Task: estimate the HISS result for Ni2AuZn [P4/mmm] (under 5 GPa pressure) (remark: doubtful: the cell isn't fully relaxed).
Answer: computed band gap 0.0 eV

Experiment gives unstrained ZnS (zincblende, F-43m) a band gap of 3.68 eV (300 K).
Q: What does AK13 give for sphalerite (zinc(II) sulfide) (applied [110]–[001] shear of +2.25%)?
A: The computed band gap is 3.7 eV.

Q: What does HSE06 hybrid DFT give for C6H8Li2O10S2 [P-1]?
A: The computed band gap is 5.1 eV.

Task: estimate the r2SCAN+U result for MnF3 [I41/a].
Answer: computed band gap 0.9 eV